Calculated properties

- AlSH [P-6m2]: TM cell volume V 32.50 Å³, number of formula units Z 1, volume per atom 10.83 Å³
- orthorhombic Ni3Pd3AgBi [Amm2]: LDA (remark: doubtful) volume of the unit cell 223.6 Å³, number of atoms in the cell 16
- Ba2Pb2SbSe2Br [I4/mmm]: r²SCAN volume of the conventional unit cell (Z = 2) 578.0 Å³, volume per atom 36.13 Å³
- trigonal Nb3ZrS5Te3 [P3m1]: rVV10 cell volume (12 atoms) 281.3 Å³, volume per atom 23.44 Å³
- orthorhombic NH4CdPO4·H2O [Pnma]: r2SCAN+rVV10 unit cell volume 506.2 Å³, number of atoms in the cell 56
- InGaSbBi [R3m]: GGA-PBEsol volume of the conventional unit cell (hexagonal axes) 1600 Å³, number of formula units Z 12
- C14H14MoO6 [P-1]: r2SCAN+rVV10 conventional cell volume (70 atoms) 681.8 Å³, volume per atom 9.740 Å³
- orthorhombic VGa [Cmcm]: PET-MAD-S 1.6 (machine-learned potential) cell volume V (Z = 4) 111.7 Å³
- orthorhombic FeNiSi8 [Cmmm]: HSE unit cell volume (Z = 2) 279.7 Å³
- fcc titanium: GGA-PBE cell volume 69.20 Å³, number of atoms in the cell 4
- monoclinic HgPbZn3S3Te2 [Cm]: GGA-PBEsol volume of the unit cell 514.3 Å³, number of formula units Z 2
- tetragonal bismuth pyrotitanate [P41212]: r²SCAN volume of the unit cell 566.3 Å³, number of formula units Z 4, volume per atom 12.87 Å³
- hexagonal NaBeAs [P-6m2]: PET-MAD-S 1.6 (machine-learned potential) volume of the unit cell (3 atoms) 57.04 Å³
- PbO2 [Pnma]: GGA-PBEsol unit-cell volume 160.1 Å³, number of formula units Z 4
- rhombohedral Eu2PBr [R-3m]: GGA-PBEsol volume of the conventional unit cell (hexagonal axes) 321.1 Å³, number of formula units Z 3, volume per atom 26.76 Å³
- hexagonal Sm3Hg5Cd [P63/mcm]: r²SCAN cell volume (Z = 2) 448.7 Å³